First-principles data

According to GGA-PBEsol, TiIrRhIn (I-4m2) (+1% biaxial strain in the (001) plane, other dimensions held) has a lowest optical phonon at the zone centre (negative if imaginary) of 132.4 cm⁻¹.

According to GGA-PBEsol, Zr2InScB4 (Cmmm) has a lowest optical phonon at the zone centre (negative if imaginary) of 10.17 cm⁻¹.

At the r2SCAN+D3(BJ) level, ZnSnF6 (P312) shows a lowest optical phonon at the zone centre (negative if imaginary) of 121.8 cm⁻¹, a mean electronic relative permittivity of 2.328, a long-wavelength refractive index (mean over directions) of 1.526 and a birefringence (extraordinary less ordinary index) of 0.020.

At the MACE-MPA-0 (machine-learned potential) level, Pt4La3Ge2 (C2/m) shows a lowest optical phonon at the zone centre (negative if imaginary) of 30.83 cm⁻¹.

According to r²SCAN, IrRh3 (Pm-3m) has a lowest optical phonon at the zone centre (negative if imaginary) of 157.2 cm⁻¹.

At the SevenNet-l3i5 (machine-learned potential) level, Co7Ti5 (P-3m1) shows a lowest optical phonon at the zone centre (negative if imaginary) of 72.71 cm⁻¹.

At the r²SCAN level, SnSiC (P-3m1) (+3% uniaxial strain along [1-100]) shows a lowest optical phonon at the zone centre (negative if imaginary) of 77.08 cm⁻¹.

At the GGA-PBEsol level, Ga2Hf3 (P4/mbm) shows a lowest optical phonon at the zone centre (negative if imaginary) of 82.06 cm⁻¹.

At the PET-OMAD-S (machine-learned potential) level, Cu8Si (I4/mmm) shows a lowest optical phonon at the zone centre (negative if imaginary) of 130.3 cm⁻¹.

At the r2SCAN+rVV10 level, ordered W0.25Mo0.75S1.5Te0.5 (P3m1) (+1.2% biaxial strain in the (0001) plane) shows a lowest optical phonon at the zone centre (negative if imaginary) of 17.50 cm⁻¹.

At the r²SCAN level, Pt4Zn3Al (I4/mmm) shows a lowest optical phonon at the zone centre (negative if imaginary) of 68.80 cm⁻¹.

According to r²SCAN, ordered Sn0.5Ge0.5Se2 (C2) (-1% uniaxial strain along [100]) has a lowest optical phonon at the zone centre (negative if imaginary) of 50.23 cm⁻¹.

According to PET-OMat-S (machine-learned potential), Sc2Ga3N5 (Imm2) has a lowest optical phonon at the zone centre (negative if imaginary) of 113.4 cm⁻¹, a mean lattice thermal conductivity at 300 K of 46.64 W/(m K) and a mean lattice thermal conductivity at 300 K with a single isotope of each element of 48.53 W/(m K).

According to HSE, InZnCuBa (R3m) has a lowest optical phonon at the zone centre (negative if imaginary) of 47.52 cm⁻¹.

At the PET-MAD-S 1.6 (machine-learned potential) level, ordered In2S2Te0.5Se0.5 (C2/m) shows a lowest optical phonon at the zone centre (negative if imaginary) of -39.32 cm⁻¹.

According to MACE-MPA-0 (machine-learned potential), Ca2MgSnN (P4/mmm) has a lowest optical phonon at the zone centre (negative if imaginary) of -35.02 cm⁻¹.

At the r²SCAN level, CdAu2GeS3Se (Cm) shows a lowest optical phonon at the zone centre (negative if imaginary) of 17.07 cm⁻¹.

At the PET-OMAD-S (machine-learned potential) level, AlB2-type NbB2 shows a lowest optical phonon at the zone centre (negative if imaginary) of 402.1 cm⁻¹.

At the r²SCAN level, InCuZrHf (I4/mmm) (at 15 GPa) shows a lowest optical phonon at the zone centre (negative if imaginary) of 98.95 cm⁻¹.

According to GGA-PBEsol, Ag2PbS2 (P-3m1) has a lowest optical phonon at the zone centre (negative if imaginary) of 49.75 cm⁻¹.

At the rVV10 level, IO2F (Cc) shows a lowest optical phonon at the zone centre (negative if imaginary) of 86.37 cm⁻¹.

At the r²SCAN level, TlSbF6 (R-3) shows a lowest optical phonon at the zone centre (negative if imaginary) of 43.25 cm⁻¹, a mean electronic relative permittivity of 2.418, a long-wavelength refractive index (mean over directions) of 1.555 and a birefringence (extraordinary less ordinary index) of 0.022.

At the GGA-PBEsol level, InAg5O4 (P2/m) shows a lowest optical phonon at the zone centre (negative if imaginary) of -137.2 cm⁻¹.

According to r²SCAN, Fr2NaAlF6 (Fm-3m) has a lowest optical phonon at the zone centre (negative if imaginary) of 67.74 cm⁻¹.